First-principles data

r2SCAN meta-GGA predicts that spinel Co3S4 has a theoretical density of 4.81 g/cc, a signed distance to the hull of all other phases (positive above) of -43 meV/atom and an energy of cohesion of 4.25 eV per atom. In the lab, it shows a density of 4.8 g/cm³ (linnaeite).